Simulation summary

We ran r2SCAN on Sr3Zn2Ga3 [Cmcm, no. 63] and found that its volume of the unit cell (Z = 4) is 811.8 Å³.
When GeSi2O6 [C2/c, no. 15] is calculated with r2SCAN+rVV10, the unit-cell volume (Z = 4) is 482.8 Å³.
We ran LDA on PdCuIn2 [P-3m1, no. 164] and found that its unit cell volume is 74.91 Å³ and its number of formula units Z is 1.
We ran MACE-MPA-0+D3(BJ) (machine-learned potential) on Rb2CuAuO4 [Amm2] and found that its volume of the unit cell is 332.1 Å³ and its number of formula units Z is 2.
We ran r2SCAN on Y3NiBSe7 [P6_3, no. 173] and found that its cell volume (24 atoms) is 528.0 Å³.
When GaAu2Cu9 [P-3m1] is calculated with PBEsol, the cell volume V (12 atoms) is 151.2 Å³.
When LiAgB2Si2 [P-3m1, no. 164] is calculated with PBE, the unit cell volume (Z = 1) is 81.50 Å³ and the volume per atom is 13.58 Å³.
We ran r2SCAN on PdCu47Ge6 [P1, no. 1] and found that its unit-cell volume is 646.4 Å³ and its number of atoms in the cell is 54.
When Mg2Sc3AlO8 [R-3m, no. 166] is calculated with PBEsol, the unit cell volume (hexagonal axes) is 474.4 Å³ and the number of atoms in the cell is 42.
When GdRhH6 [R-3m, no. 166] is calculated with r2SCAN, the volume of the conventional unit cell (hexagonal axes) is 201.0 Å³ and the number of formula units Z is 3.
We ran MACE-MPA-0 (machine-learned potential) on ZrTaAu8 [Cmmm] and found that its cell volume V (Z = 2) is 368.2 Å³ and its volume per atom is 18.41 Å³.
We ran r2SCAN on HfTiV2Ga2 [Amm2] and found that its unit-cell volume (24 atoms) is 378.0 Å³.
When cesium cyanide [Pmmn, no. 59] is calculated with PBEsol, the volume of the unit cell (6 atoms) is 181.4 Å³ and the volume per atom is 30.23 Å³.
We ran rVV10 on bismuth selenochloride [P2_1/m, no. 11] and found that its unit cell volume (Z = 2) is 182.0 Å³.
We ran HSE06 on RuPt2 [P-3m1, no. 164] and found that its unit-cell volume is 43.46 Å³, its number of atoms in the cell is 3 and its volume per atom is 14.49 Å³.
We ran r2SCAN on Y3CuAl5 [P-62m, no. 189] and found that its volume of the conventional unit cell is 182.4 Å³ and its number of atoms in the cell is 9.
When TiPtSi [F-43m, no. 216] is calculated with PBE, the unit-cell volume (Z = 4) is 206.1 Å³.
When MgZn2O3 [P3m1] is calculated with rigid-ion Morse (force field), the unit cell volume is 70.82 Å³ and the number of atoms in the cell is 6.
We ran PBEsol on ZnAl4 [Ccce, no. 68] and found that its unit cell volume (20 atoms) is 348.9 Å³ and its volume per atom is 17.45 Å³.
We ran r2SCAN on CaNi2P4 [Fddd, no. 70] and found that its unit cell volume is 903.3 Å³ and its number of atoms in the cell is 56.
We ran r2SCAN+rVV10 on cubic perovskite strontium ferrate(IV) and found that its unit cell volume is 55.40 Å³ and its number of atoms in the cell is 5.
We ran MEAM (force field) on Fe5Co2Ni5 [C2/m] and found that its unit cell volume is 274.6 Å³ and its number of formula units Z is 2.
When Au3AgZn4 [R-3m] is calculated with r2SCAN, the volume of the unit cell (hexagonal axes, 24 atoms) is 374.0 Å³.
When ScInTiZnN [Pmmm, no. 47] is calculated with PBEsol, the unit-cell volume is 80.56 Å³, the number of atoms in the cell is 5 and the volume per atom is 16.11 Å³.
When LaRhSb2 [P4/nmm, no. 129] is calculated with MACE-MPA-0 (machine-learned potential), the volume of the conventional unit cell is 205.3 Å³ and the number of formula units Z is 2.
We ran r2SCAN on InPF6 [R-3m, no. 166] and found that its volume of the conventional unit cell (hexagonal axes) is 354.2 Å³ and its number of formula units Z is 3.
We ran EAM (force field) on fcc aluminum and found that its cell volume V (4 atoms) is 65.55 Å³.
We ran r2SCAN on La2Au5Al5 [Pmmm] and found that its volume of the conventional unit cell is 237.4 Å³, its number of formula units Z is 1 and its volume per atom is 19.78 Å³.
When Mn5Ge [P-3m1] is calculated with PET-OMat-S (machine-learned potential), the unit-cell volume (Z = 1) is 70.10 Å³.
We ran PBE+U on Cs5Mn3O6 [I-42d, no. 122] and found that its volume of the conventional unit cell is 1357 Å³ and its number of atoms in the cell is 56.
When Y2Ni2Ga [Immm, no. 71] is calculated with PBEsol, the cell volume is 178.6 Å³ and the number of atoms in the cell is 10.
When cubic germanium telluride is calculated with vdW-DF3-opt2, the cell volume is 213.2 Å³ and the number of atoms in the cell is 8.